First-principles data

Calculations on B2Nb2S7O (Cm) with MACE-MPA-0 (machine-learned potential) yield a polycrystalline transverse sound velocity of 2.723 km s⁻¹ and a Θ_D (elastic) of 349.5 K. Calculations on a (11-20)-oriented surface of brizziite (NaSbO3) (8.0 Å thick film) with HSE06@PBE yield a calculated lowest direct band-gap energy E_dir of 3.715 eV. When bulk NaSbO3 (ilmenite, R-3) is measured, the band gap is 3.6 eV.